Ga2SiSe [I-42d], -0.5% biaxial strain in the (100) plane by DFT-r2SCAN → frequency of the lowest Γ-point optical mode (negative values denote imaginary frequencies) 73.50 1/cm, average ε$_{∞}$ 11.02, direction-averaged n(0) 3.320
CeZrPd$_{2}$Sb$_{2}$ [P$\bar{3}$m1] by DFT-PBEsol (remark: not the ground state) → frequency of the lowest Γ-point optical mode (negative values denote imaginary frequencies) 48.48 1/cm
FrK$_{2}$F$_{3}$ [P$\bar{3}$m1], uniaxial strain ∥ [0001]: +2.4% by DFT-r2SCAN → frequency of the lowest Γ-point optical mode (negative values denote imaginary frequencies) 50.71 1/cm, average ε$_{∞}$ 2.171, direction-averaged n(0) 1.473, double refraction (n$_{e}$ − n$_{o}$) -0.032
SrPtPb$_{3}$ [I4mm], at 5 GPa by DFT-r2SCAN → frequency of the lowest Γ-point optical mode (negative values denote imaginary frequencies) 28.72 1/cm
cubic Laves phase NbCr$_{2}$ by AM05 → frequency of the lowest Γ-point optical mode (negative values denote imaginary frequencies) 195.1 1/cm
HfTiSi [P4/nmm], [110] axis strained by +2.4%, remaining dimensions unchanged by DFT-r2SCAN → frequency of the lowest Γ-point optical mode (negative values denote imaginary frequencies) 101.8 1/cm
cubic CaTiO$_{3}$ by rigid-ion Morse (force field) → frequency of the lowest Γ-point optical mode (negative values denote imaginary frequencies) 129.5 1/cm
FeSc3N [Pm-3m] by DFT-PBEsol → frequency of the lowest Γ-point optical mode (negative values denote imaginary frequencies) 94.56 1/cm